Calculated properties

Crystal & Space group & Case & Method & Result \\
\hline
Li2CoSnS4 & Pc & at 300 K & r2SCAN meta-GGA & cubic forces at classical thermal displacements percent of harmonic 22; four phonon percent of heat carrying phonons scattering 10; tunnelling percent of conductivity 1 \\
Be2Sm2GeO7 & P-42_1m & at a temperature of 600 K & r2SCAN meta-GGA & cubic forces at classical thermal displacements percent of harmonic 22; four phonon percent of heat carrying phonons scattering 9; tunnelling percent of conductivity 17 \\
Al2CuAgTe4 & I-42m & at a temperature of 300 K & r2SCAN+rVV10 & cubic forces at classical thermal displacements percent of harmonic 22; four phonon percent of heat carrying phonons scattering 22; tunnelling percent of conductivity 2 \\
Ba4NaSb3O12 & Im-3m & at a temperature of 300 K & r2SCAN meta-GGA & cubic forces at classical thermal displacements percent of harmonic 17; four phonon percent of heat carrying phonons scattering 10; tunnelling percent of conductivity 14 \\
BSeF & P3m1 & at a temperature of 300 K & r2SCAN+rVV10 & cubic forces at classical thermal displacements percent of harmonic 15; four phonon percent of heat carrying phonons scattering 28; tunnelling percent of conductivity 0.00 \\
ordered SrBr1.6Cl0.4 & P4/n & at a temperature of 300 K & r2SCAN+rVV10 & cubic forces at classical thermal displacements percent of harmonic 23; four phonon percent of heat carrying phonons scattering 8; tunnelling percent of conductivity 33 \\
VZnSiO5 & P-1 & at a temperature of 600 K & r2SCAN+U & cubic forces at classical thermal displacements percent of harmonic 21; four phonon percent of heat carrying phonons scattering 19; tunnelling percent of conductivity 35 \\
X2-erbium monosilicate & C2/c & at a temperature of 600 K & r2SCAN meta-GGA & cubic forces at classical thermal displacements percent of harmonic 19; four phonon percent of heat carrying phonons scattering 14; tunnelling percent of conductivity 27 \\
ordered CdTe0.75S0.25 & Pmm2 & at a temperature of 300 K & r2SCAN+rVV10 & cubic forces at classical thermal displacements percent of harmonic 24; four phonon percent of heat carrying phonons scattering 29; tunnelling percent of conductivity 3 \\
LiBaBi & P63/mmc & at 600 K & r2SCAN+rVV10 & cubic forces at classical thermal displacements percent of harmonic 26; four phonon percent of heat carrying phonons scattering 34; tunnelling percent of conductivity 4 \\
Y3O8Se2Cl & Pnma & at a temperature of 600 K & r2SCAN meta-GGA & cubic forces at classical thermal displacements percent of harmonic 21; four phonon percent of heat carrying phonons scattering 13; tunnelling percent of conductivity 49 \\
yttrium molybdate & Pba2 & at a temperature of 300 K & r2SCAN meta-GGA & cubic forces at classical thermal displacements percent of harmonic 14 \\
ZnRb4Sb2 & R-3m & at a temperature of 300 K & r2SCAN+rVV10 & cubic forces at classical thermal displacements percent of harmonic 28; four phonon percent of heat carrying phonons scattering 14; tunnelling percent of conductivity 10 \\
Cs2Ag2HfS4 & C222 & at 300 K & r2SCAN+rVV10 & cubic forces at classical thermal displacements percent of harmonic 20; four phonon percent of heat carrying phonons scattering 21; tunnelling percent of conductivity 13 \\
YCN2F & P2_1/m & at a temperature of 600 K & r2SCAN meta-GGA & cubic forces at classical thermal displacements percent of harmonic 20; four phonon percent of heat carrying phonons scattering 13; tunnelling percent of conductivity 17 \\
AlScCaSiO6 & C2 & at a temperature of 300 K & r2SCAN meta-GGA & cubic forces at classical thermal displacements percent of harmonic 14; four phonon percent of heat carrying phonons scattering 8; tunnelling percent of conductivity 10 \\
BaSrFe4O8 & P-31m & at 300 K & r2SCAN+U & cubic forces at classical thermal displacements percent of harmonic 19; four phonon percent of heat carrying phonons scattering 28; tunnelling percent of conductivity 28 \\
PaSc3Tl3S8 & R-3m & at a temperature of 600 K & r2SCAN+rVV10 & cubic forces at classical thermal displacements percent of harmonic 26; four phonon percent of heat carrying phonons scattering 28; tunnelling percent of conductivity 33 \\
O3-lithium cobalt oxide & - & at a temperature of 300 K & r2SCAN+U & cubic forces at classical thermal displacements percent of harmonic 14; four phonon percent of heat carrying phonons scattering 16; tunnelling percent of conductivity 1 \\
FeCaOSe & Pnma & at a temperature of 300 K & r2SCAN meta-GGA & cubic forces at classical thermal displacements percent of harmonic 22; four phonon percent of heat carrying phonons scattering 9; tunnelling percent of conductivity 4 \\
RuAlSr4O8 & Cmmm & at a temperature of 300 K & r2SCAN meta-GGA & cubic forces at classical thermal displacements percent of harmonic 14; four phonon percent of heat carrying phonons scattering 7; tunnelling percent of conductivity 5 \\
HfGeS4 & Cmc2_1 & at a temperature of 300 K & r2SCAN+rVV10 & cubic forces at classical thermal displacements percent of harmonic 16; four phonon percent of heat carrying phonons scattering 5; tunnelling percent of conductivity 1 \\
Ba2Y2O5 & C2/m & at 600 K & r2SCAN meta-GGA & cubic forces at classical thermal displacements percent of harmonic 20; four phonon percent of heat carrying phonons scattering 10; tunnelling percent of conductivity 19 \\
CrSn(PO4)2 & P21/m & at 600 K & r2SCAN+U & cubic forces at classical thermal displacements percent of harmonic 18; four phonon percent of heat carrying phonons scattering 18; tunnelling percent of conductivity 18 \\
TaRuSb & F-43m & at 300 K & r2SCAN meta-GGA & cubic forces at classical thermal displacements percent of harmonic 11; four phonon percent of heat carrying phonons scattering 3; tunnelling percent of conductivity 0.00 \\
ordered W0.75Mo0.25SeS & P-6m2 & at a temperature of 300 K & r2SCAN+rVV10 & cubic forces at classical thermal displacements percent of harmonic 12; four phonon percent of heat carrying phonons scattering 3; tunnelling percent of conductivity 0.00 \\
C-type scandium oxide & - & at a temperature of 600 K & r2SCAN meta-GGA & cubic forces at classical thermal displacements percent of harmonic 19; four phonon percent of heat carrying phonons scattering 4; tunnelling percent of conductivity 22 \\
indium niobate & C2/m & at a temperature of 300 K & r2SCAN meta-GGA & cubic forces at classical thermal displacements percent of harmonic 14; four phonon percent of heat carrying phonons scattering 8; tunnelling percent of conductivity 6 \\
PtCu3O6 & R3 & at a temperature of 300 K & r2SCAN meta-GGA & cubic forces at classical thermal displacements percent of harmonic 15; four phonon percent of heat carrying phonons scattering 4; tunnelling percent of conductivity 3 \\
EuLaI4 & C2/c & at a temperature of 600 K & r2SCAN+rVV10 & cubic forces at classical thermal displacements percent of harmonic 30; four phonon percent of heat carrying phonons scattering 12; tunnelling percent of conductivity 33 \\
NbP2S8 & P-4n2 & at a temperature of 300 K & r2SCAN meta-GGA & cubic forces at classical thermal displacements percent of harmonic 16; four phonon percent of heat carrying phonons scattering 12; tunnelling percent of conductivity 13 \\
Ba3Pt2ZrO9 & P63/mmc & at 600 K & r2SCAN meta-GGA & cubic forces at classical thermal displacements percent of harmonic 20; four phonon percent of heat carrying phonons scattering 21; tunnelling percent of conductivity 29 \\